Simulation summary

formula & space group & functional & HSE06 independent-particle birefringence in the long-wavelength limit & HSE06 independent-particle refractive index in the long-wavelength limit \\
\hline
BeZn3Al4Sb4Te4 & Pm & HSE06 with independent particles, at long wavelengths & 0.035 & 2.88 \\